Calculated properties

r2SCAN+rVV10 run on S3O8 [Cm, #8] finished: unit cell volume (22 atoms) = 330.7 Å³
PBEsol run on Cs2RbIrO6 [Fm-3m, #225] finished: volume of the unit cell (40 atoms) = 753.6 Å³
r2SCAN run on TlAlO2 [Fd-3m] finished: volume of the conventional unit cell (32 atoms) = 511.4 Å³
PET-MAD-S 1.6 (machine-learned potential) run on TiAl6 [C2/m, #12] finished: cell volume = 225.7 Å³, number of atoms in the cell = 14, volume per atom = 16.12 Å³
r2SCAN+rVV10 run on Cs2CoF5 [P4/mmm, #123] finished: unit-cell volume = 166.0 Å³, number of formula units Z = 1, volume per atom = 20.75 Å³
PET-OMat-S (machine-learned potential) run on vanadium dioxide [Fm-3m, #225] finished: volume of the unit cell (12 atoms) = 111.0 Å³
r2SCAN run on NbNi9Al2 [P4/mmm] finished: unit cell volume (12 atoms) = 135.6 Å³
r2SCAN run on GaIrO4 [I4_1md, #109] finished: cell volume V = 247.4 Å³, number of atoms in the cell = 24
HSE06 run on WSTe [F-43m, #216] finished: unit-cell volume (48 atoms) = 1071 Å³
r2SCAN run on TiV [P2_1/m, #11] finished: volume of the unit cell (Z = 6) = 190.4 Å³
r2SCAN run on TiZn3 [Fm-3m, #225] finished: cell volume V (16 atoms) = 230.1 Å³, volume per atom = 14.38 Å³
PBEsol run on Sc8SnSiGe2S4 [C2/m, #12] finished: cell volume (32 atoms) = 610.5 Å³
SevenNet-0 (machine-learned potential) run on zinc-blende AlAs [F-43m] finished: unit cell volume = 188.0 Å³, number of formula units Z = 4
PBE run on LiSr2ReN4 [I-4, #82] finished: cell volume (16 atoms) = 248.6 Å³
LDA run on TiTa2NbC4 [Pmm2, #25] finished: cell volume (8 atoms) = 84.69 Å³
LDA run on GaB3N2P2 [P-6m2, #187] finished: cell volume V = 105.4 Å³, number of atoms in the cell = 8